Calculated properties

Task: estimate the r2SCAN result for ordered Mg₀.₇₅Hg₀.₂₅ (P6₃/mmc).
Answer: E_above_hull 28 meV per atom, cohesive energy 1.55 eV/atom, DOS at EF 0.26 per eV per atom, Sommerfeld constant without mass enhancement 0.61 mJ/(mol K²), D_calc 5.25 g/cm3 and heat of formation with spin-orbit effects included -0.191 eV/atom
Experimentally, Mg3Hg (phase not stated) has a formation enthalpy of -84.5 kJ/mol (298 K, Knudsen effusion mass spectrometry).

Task: estimate the r2SCAN result for Hf₃Ni (Cmcm).
Answer: E_above_hull 15 meV per atom, cohesive energy 6.17 eV/atom, DOS at EF 1.10 per eV per atom, Sommerfeld constant without mass enhancement 10.36 mJ/(mol K²), D_calc 12.87 g/cm3 and heat of formation with spin-orbit effects included -0.240 eV/atom

Q: What does r2SCAN give for CaLa12Ni6 (Im-3)?
A: The E_above_hull is 22 meV per atom, the cohesive energy is 4.24 eV/atom, the DOS at EF is 1.33 per eV per atom, the Sommerfeld constant without mass enhancement is 59.7 mJ/(mol K²) and the D_calc is 6.07 g/cm3.

Task: estimate the r2SCAN result for ScPt₂Cu (I4/mmm).
Answer: E_above_hull 38 meV per atom, cohesive energy 5.74 eV/atom, DOS at EF 0.32 per eV per atom, Sommerfeld constant without mass enhancement 3.04 mJ/(mol K²), D_calc 13.59 g/cm3 and heat of formation with spin-orbit effects included -0.891 eV/atom

Q: What does r2SCAN+rVV10 give for BaZn₂SnBi (P4/nmm)?
A: The E_above_hull is 25 meV per atom, the cohesive energy is 2.80 eV/atom, the DOS at EF is 0.25 per eV per atom, the Sommerfeld constant without mass enhancement is 3.00 mJ/(mol K²), the D_calc is 7.45 g/cm3 and the heat of formation with spin-orbit effects included is -0.465 eV/atom.

Task: estimate the r2SCAN result for Y₃IrO (Cmcm).
Answer: E_above_hull 82 meV per atom, cohesive energy 6.15 eV/atom, DOS at EF 0.59 per eV per atom, Sommerfeld constant without mass enhancement 7.00 mJ/(mol K²), D_calc 7.76 g/cm3 and heat of formation with spin-orbit effects included -1.680 eV/atom

Task: estimate the r2SCAN result for Ba₄ZnAl₃ (Pmm2).
Answer: E_above_hull 53 meV per atom, cohesive energy 2.75 eV/atom, DOS at EF 0.77 per eV per atom, Sommerfeld constant without mass enhancement 14.56 mJ/(mol K²) and D_calc 3.91 g/cm3

Q: What does r2SCAN give for Sc₄CoNi₂Pd (R-3m)?
A: The E_above_hull is 25 meV per atom, the cohesive energy is 4.81 eV/atom, the DOS at EF is 0.49 per eV per atom, the Sommerfeld constant without mass enhancement is 9.12 mJ/(mol K²) and the D_calc is 5.91 g/cm3.

Q: What does r2SCAN give for La₇Pt₂Te₂ (Imm2)?
A: The E_above_hull is 54 meV per atom, the cohesive energy is 5.07 eV/atom, the DOS at EF is 0.86 per eV per atom, the Sommerfeld constant without mass enhancement is 22.2 mJ/(mol K²), the D_calc is 7.58 g/cm3 and the heat of formation with spin-orbit effects included is -1.116 eV/atom.

Task: estimate the r2SCAN result for ErNiB4 (Pbam).
Answer: E_above_hull 36 meV per atom, DOS at EF 0.28 per eV per atom, Sommerfeld constant without mass enhancement 4.02 mJ/(mol K²) and D_calc 7.93 g/cm3

Task: estimate the r2SCAN result for IrNb₃Te₆ (P6₃22).
Answer: E_above_hull 137 meV per atom, cohesive energy 4.42 eV/atom, DOS at EF 0.50 per eV per atom, Sommerfeld constant without mass enhancement 11.9 mJ/(mol K²), D_calc 8.46 g/cm3 and heat of formation with spin-orbit effects included -0.399 eV/atom

Q: What does r2SCAN give for Pd₉CuIn₂ (P4/mmm)?
A: The E_above_hull is 38 meV per atom, the cohesive energy is 4.13 eV/atom, the DOS at EF is 0.79 per eV per atom, the Sommerfeld constant without mass enhancement is 22.3 mJ/(mol K²) and the D_calc is 11.26 g/cm3.

Task: estimate the r2SCAN result for Lu₅Ir₂ (C2/c).
Answer: E_above_hull 0.0 meV per atom, cohesive energy 5.88 eV/atom, DOS at EF 0.74 per eV per atom, Sommerfeld constant without mass enhancement 12.25 mJ/(mol K²), D_calc 12.38 g/cm3 and heat of formation with spin-orbit effects included -0.749 eV/atom

Task: estimate the r2SCAN result for La₂SiP₄ (P2₁/m).
Answer: E_above_hull 96 meV per atom, cohesive energy 4.77 eV/atom, DOS at EF 0.16 per eV per atom, Sommerfeld constant without mass enhancement 2.59 mJ/(mol K²) and D_calc 4.43 g/cm3

Q: What does r2SCAN give for Sc₆FeAg₂ (Amm2)?
A: The E_above_hull is 78 meV per atom, the cohesive energy is 3.92 eV/atom, the DOS at EF is 0.95 per eV per atom, the Sommerfeld constant without mass enhancement is 20.07 mJ/(mol K²) and the D_calc is 4.71 g/cm3.

Q: What does r2SCAN give for Mg₂Pt₄Si₃ (Cmce)?
A: The E_above_hull is 42 meV per atom, the cohesive energy is 5.24 eV/atom, the DOS at EF is 0.32 per eV per atom, the Sommerfeld constant without mass enhancement is 6.84 mJ/(mol K²), the D_calc is 10.8 g/cm3 and the heat of formation with spin-orbit effects included is -0.761 eV/atom.

Task: estimate the r2SCAN result for Y₃TaPt₁₂ (P4/mmm).
Answer: E_above_hull 2 meV per atom, cohesive energy 6.53 eV/atom, DOS at EF 0.43 per eV per atom, Sommerfeld constant without mass enhancement 16.2 mJ/(mol K²), D_calc 17.24 g/cm3 and heat of formation with spin-orbit effects included -0.960 eV/atom

Q: What does r2SCAN give for Ca₂YAl (P4mm)?
A: The E_above_hull is 95 meV per atom, the cohesive energy is 3.11 eV/atom, the DOS at EF is 0.65 per eV per atom, the Sommerfeld constant without mass enhancement is 6.12 mJ/(mol K²) and the D_calc is 2.52 g/cm3.

Q: What does r2SCAN give for ordered Sc₂Hf₀.₅Zr₀.₅ (C2/c)?
A: The E_above_hull is 32 meV per atom, the cohesive energy is 4.67 eV/atom, the DOS at EF is 0.98 per eV per atom, the Sommerfeld constant without mass enhancement is 6.93 mJ/(mol K²), the D_calc is 5.15 g/cm3 and the heat of formation with spin-orbit effects included is 0.022 eV/atom.

Q: What does r2SCAN give for Sr3Fe2RuO9 (P-3m1)?
A: The E_above_hull is 12 meV per atom, the cohesive energy is 5.34 eV/atom, the DOS at EF is 0.02 per eV per atom, the Sommerfeld constant without mass enhancement is 0.8 mJ/(mol K²) and the D_calc is 5.81 g/cm3.

Task: estimate the r2SCAN result for Ni₃AuN (Cmmm).
Answer: E_above_hull 46 meV per atom, cohesive energy 4.43 eV/atom, DOS at EF 0.68 per eV per atom, Sommerfeld constant without mass enhancement 7.95 mJ/(mol K²), D_calc 11.58 g/cm3 and heat of formation with spin-orbit effects included -0.004 eV/atom

Q: What does r2SCAN give for CaIrInGa (C2/m)?
A: The E_above_hull is 21 meV per atom, the cohesive energy is 4.23 eV/atom, the DOS at EF is 0.48 per eV per atom, the Sommerfeld constant without mass enhancement is 4.56 mJ/(mol K²), the D_calc is 8.28 g/cm3 and the heat of formation with spin-orbit effects included is -0.605 eV/atom.

Q: What does r2SCAN give for Pt3Cu4Au (I4/mmm)?
A: The E_above_hull is 13 meV per atom, the cohesive energy is 4.65 eV/atom, the DOS at EF is 0.36 per eV per atom, the Sommerfeld constant without mass enhancement is 6.72 mJ/(mol K²), the D_calc is 15.71 g/cm3 and the heat of formation with spin-orbit effects included is -0.138 eV/atom.

Task: estimate the r2SCAN result for PtAg₃ (P4/mmm).
Answer: E_above_hull 34 meV per atom, cohesive energy 3.58 eV/atom, DOS at EF 0.33 per eV per atom, Sommerfeld constant without mass enhancement 3.12 mJ/(mol K²), D_calc 12.95 g/cm3 and heat of formation with spin-orbit effects included 0.003 eV/atom